Computed values

Bi6S2Se2Te5 [#12]
functional: r2SCAN+D3(BJ)
conventional cell volume (30 atoms): 966.9 Å³

caesium silver bismuth chloride double perovskite [#225]
functional: r2SCAN meta-GGA
unit cell volume (Z = 4): 1266 Å³
volume per atom: 31.65 Å³

ordered Ga0.2Al0.8P0.2As0.8 [#44]
functional: optB86b-vdW
cell volume V (20 atoms): 453.9 Å³

LaLiSi3 [#107]
functional: DFT (PBEsol)
unit cell volume: 181.3 Å³
number of formula units Z: 2

S4TeTl2 [#87]
functional: PET-OMAD-S (machine-learned potential)
volume of the conventional unit cell (14 atoms): 384.9 Å³

NdS2Tl [#166]
functional: r2SCAN+rVV10
cell volume V (hexagonal axes, 12 atoms): 331.7 Å³

Cd2MgNd [#225]
functional: HSE06 hybrid DFT
cell volume V: 415.0 Å³
number of formula units Z: 4

ordered Hf0.5Zr0.5O2 [#119]
functional: vdW-DF-C09
conventional cell volume (12 atoms): 169.6 Å³
volume per atom: 14.13 Å³